Computed values

* MnP-type nickel germanide: SevenNet-l3i5 (machine-learned potential) unit cell volume (8 atoms) 108.7 Å³
* Ti3HCl5 [P31m]: rev-vdW-DF2 volume of the unit cell (Z = 1) 171.1 Å³
* SiW [P213]: r2SCAN meta-GGA unit cell volume (Z = 4) 114.8 Å³
* CuMoTi2 [Fm-3m]: r2SCAN meta-GGA unit cell volume (16 atoms) 237.9 Å³
* Ta3NbW2C3 [P3m1]: MACE-MPA-0 (machine-learned potential) unit-cell volume 120.5 Å³, number of atoms in the cell 9
* O9Sn2Sr3Ti [P-3m1]: AM05 unit-cell volume 193.7 Å³, number of atoms in the cell 15
* SZO [Cmcm]: r2SCAN meta-GGA cell volume (40 atoms) 556.8 Å³
* MoNZr [Pmn21]: DFT (PBEsol) cell volume V 80.77 Å³, number of formula units Z 2, volume per atom 13.46 Å³
* B2 RuZr [Pm-3m]: MACE-MPA-0 (machine-learned potential) cell volume V (2 atoms) 35.21 Å³, volume per atom 17.60 Å³
* O2SnZn [R-3m]: DFT (PBE) unit cell volume (hexagonal axes) 159.1 Å³, number of formula units Z 3
* bismuth scandate [Pnma]: DFT (PBEsol) cell volume 258.8 Å³, number of formula units Z 4
* ordered ScIn0.5Al2.5 [Amm2]: r2SCAN meta-GGA unit cell volume 290.2 Å³, number of atoms in the cell 16
* ordered Sn0.125Ge0.125Si0.75 [R3m]: MACE-MPA-0 (machine-learned potential) volume of the conventional unit cell (hexagonal axes) 538.4 Å³, number of atoms in the cell 24
* Ge2Ni2O5 [P-3m1]: vdW-DF volume of the conventional unit cell (9 atoms) 116.1 Å³
* Co4NiPt5 [P2/m]: PET-OMat-S (machine-learned potential) conventional cell volume 134.2 Å³, number of formula units Z 1
* Bi2CaMg2 [P-3m1]: SevenNet-l3i5+D3(BJ) (machine-learned potential) unit cell volume 146.3 Å³, number of atoms in the cell 5, volume per atom 29.27 Å³
* In2La3Sr [Pmm2]: r2SCAN meta-GGA volume of the unit cell (Z = 2) 407.4 Å³
* AsBiCaGa2 [P21/m]: r2SCAN+rVV10 unit cell volume (10 atoms) 258.6 Å³
* AgAuIn8 [C222]: MACE-MPA-0 (machine-learned potential) unit cell volume 515.2 Å³, number of atoms in the cell 20
* HfO8TiW2 [Pmmm]: r2SCAN meta-GGA conventional cell volume 137.2 Å³, number of formula units Z 1
* Ag7In2MgSn2 [I4/mmm]: r2SCAN meta-GGA volume of the conventional unit cell 497.3 Å³, number of formula units Z 2, volume per atom 20.72 Å³
* h-MgO [P63/mmc]: SevenNet-l3i5 (machine-learned potential) cell volume 45.51 Å³, number of atoms in the cell 4
* Cs2Se4W [Pnma]: r2SCAN+rVV10 volume of the unit cell 1011 Å³, number of formula units Z 4, volume per atom 36.11 Å³
* KTa(AsO4)2 [P-3m1]: r2SCAN meta-GGA conventional cell volume (Z = 1) 187.4 Å³, volume per atom 15.62 Å³
* Br8Pa2Se [C2/m]: r2SCAN+rVV10 unit-cell volume 877.1 Å³, number of formula units Z 2, volume per atom 39.87 Å³
* La2MgO6Si [R-3]: SevenNet-l3i5 (machine-learned potential) volume of the unit cell (hexagonal axes, 30 atoms) 341.2 Å³, volume per atom 11.37 Å³
* Be2N3P [Cc]: r2SCAN meta-GGA unit-cell volume (48 atoms) 373.9 Å³, volume per atom 7.790 Å³
* Mg3Pd2Sc3 [P4/mmm]: r2SCAN meta-GGA volume of the unit cell 163.8 Å³, number of atoms in the cell 8
* Ag4Co3IrTe8 [R-3m]: HSE06 hybrid DFT unit cell volume (hexagonal axes, Z = 3) 1238 Å³
* GeIrNb [P-42m]: DFT (PBEsol) cell volume (Z = 4) 216.1 Å³, volume per atom 18.01 Å³
* Pd6SiSb2 [P-62m]: r2SCAN meta-GGA cell volume V 148.1 Å³, number of atoms in the cell 9
* ilmenite-type zinc metatitanate: vdW-DF3-opt2 unit cell volume (hexagonal axes, 30 atoms) 312.3 Å³